First-principles data

Zn3SnTe4 [I-42m] was studied in DFT (PBEsol), where its unit cell volume (16 atoms) equals 505.4 Å³ and its volume per atom equals 31.59 Å³.
Within DFT (PBEsol), LaRhP [P6$_3$/mmc] is found to have a unit-cell volume (6 atoms) of 119.9 Å³ and a volume per atom of 19.98 Å³.
Within DFT (r2SCAN), Ag$_2$Ga$_4$Al$_3$ [C2/m] is found to have a volume of the unit cell of 321.3 Å³ and a number of formula units Z of 2.
Within DFT (PBEsol), Sr$_2$PdLiAs$_2$ [Pmma] is found to have a cell volume (12 atoms) of 276.9 Å³.
Within mBEEF, W$_3$Cr$_2$ [P4/mmm] is found to have a cell volume V (Z = 2) of 137.6 Å³.
Within r2SCAN+D4, CdHg$_4$Se$_5$ [I-4m2] is found to have a cell volume V of 583.9 Å³, a number of formula units Z of 2 and a volume per atom of 29.19 Å³.
Within hybrid DFT (HSE06), Sc(CN2)F [P4/mbm] is found to have a unit cell volume of 136.9 Å³ and a number of formula units Z of 2.
La$_2$Ir$_3$GaSi$_4$ [P-4m2] was studied in DFT (PBEsol), where its conventional cell volume (Z = 1) equals 176.5 Å³.
PbSF [Cmce] was studied in r2SCAN+rVV10, where its cell volume (Z = 8) equals 486.0 Å³.
Within MACE-MPA-0 (machine-learned potential), In$_2$AsSb [P-4m2] is found to have a volume of the conventional unit cell of 131.8 Å³ and a number of formula units Z of 1.
Within DFT (PBEsol), Zr3TiSi4 [Pm] is found to have a volume of the unit cell of 133.2 Å³, a number of atoms in the cell of 8 and a volume per atom of 16.64 Å³.
Ga4SeS3 [P1] was studied in rev-vdW-DF2, where its unit-cell volume equals 181.2 Å³ and its number of formula units Z equals 1.
Within r2SCAN+rVV10, KNaSrBr4 [Imma] is found to have a unit cell volume of 951.7 Å³ and a number of formula units Z of 4.
Within DFT (PBE), GaGe [F-43m] is found to have a unit cell volume of 196.8 Å³ and a number of atoms in the cell of 8.
Within r2SCAN+rVV10, Cu$_2$ZnGaSi$_2$P$_3$S$_3$ [P3$_1$] is found to have a unit cell volume of 656.3 Å³ and a number of atoms in the cell of 36.
Within DFT (PBEsol), SrHgF$_4$ [I4/mcm] is found to have a unit cell volume (24 atoms) of 370.3 Å³.